Simulation summary

Calculations on Na2CuMnF8 in Cmmm with r2SCAN+U yield a mean atoms-in-molecules (AIM) basin volume for Na of 7.9 Å^3, a mean atoms-in-molecules (AIM) basin volume for Cu of 10.4 Å^3, a mean atoms-in-molecules (AIM) basin volume for Mn of 6.2 Å^3 and a mean atoms-in-molecules (AIM) basin volume for F of 14.9 Å^3.
Calculations on La<sub>9</sub>AlSn<sub>2</sub> in P4/mmm with r2SCAN yield a mean atoms-in-molecules (AIM) basin volume for La of 29.0 Å^3, a mean atoms-in-molecules (AIM) basin volume for Al of 37.4 Å^3 and a mean atoms-in-molecules (AIM) basin volume for Sn of 41.5 Å^3.
With r2SCAN with HSE06 band edges, we obtain for titanium diboride/boron phosphide (001) (remark: this method failed a lab check: a barrier's change between two contacts on one III–V crystal; this method failed a lab check: a barrier's change between two nitrides or other such compounds on Si or Ge) an electron Schottky barrier of 0.92 eV and a hole Schottky barrier of 1.03 eV.
Calculations on RbLiPaCl<sub>6</sub> in P-31c with r2SCAN+rVV10 yield an enthalpy of formation of -2.3 eV per atom.
With r2SCAN, we obtain for MgCu<sub>4</sub>Zn<sub>8</sub> in I4/m an absolute value of eQV_zz/h at the copper nucleus of 5.78 MHz and a highest Cu NQR frequency of 3.12 MHz.
With r2SCAN, we obtain for Ag<sub>2</sub>Au<sub>9</sub>Al<sub>4</sub> in P-3m1 a R(450 nm) of 63 %, a R(550 nm) of 77 %, a R(633 nm) of 81 % and a R(650 nm) of 81 %.
With r2SCAN, we obtain for YMg<sub>3</sub>Ag<sub>4</sub> in P4/mmm a DOS at the Fermi level of 0.42 per eV per atom.
Calculations on Na2SrMg(PO4)2 in C2/c with r2SCAN yield an elastic tensor component C<sub>44</sub> of 57.4 GPa, an elastic tensor component C<sub>55</sub> of 54.4 GPa, an elastic tensor component C<sub>66</sub> of 62.5 GPa, an elastic tensor component C<sub>15</sub> of -7.9 GPa, an elastic tensor component C<sub>25</sub> of 1.2 GPa and an elastic tensor component C<sub>35</sub> of -5.9 GPa.
With r2SCAN with HSE06 band edges, we obtain for Na vacancy in NaBaPdH3 in P63/mmc (in equilibrium with the phases into which the crystal would decompose) a formation energy E<sub>f</sub> of the defect with charge +3 for a Fermi level at the top of the valence band of 1.22 eV, a formation energy E<sub>f</sub> of the defect with charge +2 for a Fermi level at the top of the valence band of 0.99 eV, a formation energy E<sub>f</sub> of the defect with charge +1 for a Fermi level at the top of the valence band of 0.73 eV, a formation energy E<sub>f</sub> of the defect with charge 0 for a Fermi level at the top of the valence band of 1.34 eV and a formation energy E<sub>f</sub> of the defect with charge -1 for a Fermi level at the top of the valence band of 2.02 eV.
Calculations on Y<sub>31</sub>RhAg<sub>32</sub> in Im-3m with LDA yield an elastic shear modulus of 26 GPa and an elastic modulus of 70 GPa.
Calculations on Ba<sub>2</sub>YAg<sub>5</sub>Se<sub>6</sub> in C2/m (temp. 300 K) with r2SCAN+rVV10 yield a cubic-to-harmonic force ratio in percent at classical thermal displacements of 24, a 100 × τ<sub>4ph</sub>⁻¹/τ<sub>total</sub>⁻¹ for heat-carrying modes of 19 and a coherence contribution to lattice thermal conductivity in percent of 34.
Calculations on ZnRe<sub>2</sub>O<sub>8</sub> in P-3m1 with the Bethe-Salpeter equation for an X-ray absorption spectrum (on r2SCAN's bands) (remark: at one of O's 2 sites) yield an O K-edge XANES first-peak cross section (BSE) of 3.42 Mb.
With HSE06, we obtain for Co on the Al site in amorphous Al<sub>2</sub>HfO<sub>5</sub> (remark: this method failed its lab check; a learned potential made the glass) a CTL standard deviation across sites, (+1/0), relative to E<sub>VBM</sub> of 0.34 eV, a CTL standard deviation across sites, (0/-1), relative to E<sub>VBM</sub> of 0.14 eV and a CTL standard deviation across sites, (-1/-2), relative to E<sub>VBM</sub> of 0.34 eV.
With r2SCAN+rVV10, we obtain for Rh substituting for Pb (6-fold site) in Pb3O4 in P42/mbc (1 in 12) a total spin moment per cell of 1 μB and a largest local spin magnetic moment μ<sub>spin</sub> of 0.526 μB.
With r2SCAN, we obtain for tetragonal SrTiO<sub>3</sub> a lattice constant a of 5.518 Å, a length of lattice vector c of 7.827 Å, a density of 5.114 g/cm3, an average nearest-neighbor distance ⟨d<sub>NN</sub>⟩ of 2.099 Å and an average distance from Ti to its 6 nearest neighbors of 1.956 Å. Experiment gives it a = 5.51, c = 7.798 Å (tetragonal, below 105 K). Experiment gives SrTiO3 (Pm-3m) a density of 5.13 g/cm³ (specific gravity).
Calculations on Ba<sub>2</sub>HgSn in P4/mmm with AM05 yield an electronic density of states near the Fermi level (within about 0.4 eV) of 0.666 states/eV per atom.
Calculations on ordered Cs<sub>1.5</sub>Na<sub>0.5</sub>CO<sub>3</sub> in P-3m1 with r2SCAN yield an average net Bader charge per Cs atom of 0.87 e, an average net Bader charge per Na atom of 0.92 e, an average net Bader charge per C atom of 2.29 e and an average net Bader charge per O atom of -1.35 e.
Calculations on the Ba 3d5/2 photoelectron line of Ba<sub>3</sub>GeO in Pnma with HSE06 yield a binding energy E<sub>B</sub> (E<sub>VBM</sub> = 0) of 775.95 eV.
Calculations on B on the Ga site in OsGa<sub>3</sub> in P4<sub>2</sub>/mnm (Wyckoff position 4c at (0, 0.5, 0), growth conditions giving the defect its lowest formation energy) with r2SCAN with HSE06 band edges yield a formation energy (E<sub>F</sub> = E<sub>g</sub>/2) of 1.27 eV.
Calculations on Nb<sub>4</sub>Mo<sub>3</sub>Mn in P4/mmm with r2SCAN yield a logarithmic volume derivative of the magnetic moment of 3.15 and a bulk modulus of 185 GPa.
Calculations on PbBe<sub>4</sub>SSe<sub>4</sub> in I-4m2 (in the unit cell of CdBe<sub>4</sub>SSe<sub>4</sub>) with r2SCAN yield a wavenumber of the lowest-lying optical phonon at the Brillouin zone centre (negative if imaginary) of -27.08 cm-1.
Calculations on TaW3 in Cmcm with r2SCAN yield a V<sub>zz</sub>(Ta) of 2.74 ×10²¹ V/m², a (V<sub>xx</sub> − V<sub>yy</sub>)/V<sub>zz</sub> at the Ta site of 0.65, an absolute value of eQV_zz/h at the tantalum nucleus of 210 MHz and a highest Ta NQR frequency of 42.9 MHz.
With r2SCAN, we obtain for Cu<sub>2</sub>ZnSbS<sub>4</sub> in I-42m an average net Bader charge per Cu atom of 0.56 e, an average net Bader charge per Zn atom of 0.93 e, an average net Bader charge per Sb atom of 1.28 e and an average net Bader charge per S atom of -0.83 e.
With r2SCAN, we obtain for Ag<sub>2</sub>PdGaF<sub>6</sub> in P-1 an E<sub>hull</sub> of 59 meV/atom, a crystal binding energy relative to isolated atoms of 3.61 eV per atom and a density of 6.36 g/cm3.